Calculated properties

We ran r2SCAN+U+rVV10 on MoO2 (space group R3m) (at 300 K) and found that its a-axis phonon thermal conductivity κph is 200 W/m·K, its phonon thermal conductivity along b is 200 W/m·K and its κL along c is 4.8 W/m·K.
We ran r2SCAN on melilite-type Be₂Er₂GeO₇ (T = 600 K) and found that its a-axis phonon thermal conductivity κph is 2.4 W/m·K, its phonon thermal conductivity along b is 2.4 W/m·K and its κL along c is 2.7 W/m·K.
When F₃MoO (space group #8) (T = 300 K) is calculated with r2SCAN+U+rVV10, the a-axis phonon thermal conductivity κph is 5.9 W/m·K, the phonon thermal conductivity along b is 1.4 W/m·K and the κL along c is 6.2 W/m·K.
When EuGa₂O₈Si₂ (space group #147) (T = 600 K) is calculated with r2SCAN, the lattice contribution to the thermal conductivity is 1.4 W/m·K, the isotopically pure lattice thermal conductivity is 1.4 W/m·K, the κ_lat (grain size 100 nm) is 1.3 W/m·K, the lattice thermal diffusivity is 0.55 mm²/s, the ρc_v is 2.58 MJ/(m³ K) and the anharmonic phonon linewidth as a percentage of phonon frequency (weighted by heat capacity) is 6.6.
We ran r2SCAN on BaCa3Ge2 (space group Pmc21) (at 300 K) and found that its lattice contribution to the thermal conductivity is 0.84 W/m·K, its isotopically pure lattice thermal conductivity is 0.85 W/m·K, its κ_lat (grain size 100 nm) is 0.71 W/m·K, its lattice thermal diffusivity is 0.65 mm²/s, its ρc_v is 1.30 MJ/(m³ K) and its anharmonic phonon linewidth as a percentage of phonon frequency (weighted by heat capacity) is 3.4.
When HfO₄Sn (space group #65) (T = 600 K) is calculated with r2SCAN, the lattice contribution to the thermal conductivity is 15 W/m·K, the isotopically pure lattice thermal conductivity is 15 W/m·K, the κ_lat (grain size 100 nm) is 10 W/m·K, the lattice thermal diffusivity is 4.7 mm²/s, the ρc_v is 3.10 MJ/(m³ K) and the anharmonic phonon linewidth as a percentage of phonon frequency (weighted by heat capacity) is 2.5.
When NdO₂Rb (space group #166) (T = 600 K) is calculated with r2SCAN, the lattice contribution to the thermal conductivity is 2.6 W/m·K, the isotopically pure lattice thermal conductivity is 2.6 W/m·K, the κ_lat (grain size 100 nm) is 2.3 W/m·K, the lattice thermal diffusivity is 1.2 mm²/s, the ρc_v is 2.13 MJ/(m³ K) and the anharmonic phonon linewidth as a percentage of phonon frequency (weighted by heat capacity) is 5.9.
We ran r2SCAN+U on AlMoO₉P₂ (space group #130) (T = 300 K) and found that its a-axis phonon thermal conductivity κph is 1.6 W/m·K, its phonon thermal conductivity along b is 1.6 W/m·K and its κL along c is 1.7 W/m·K.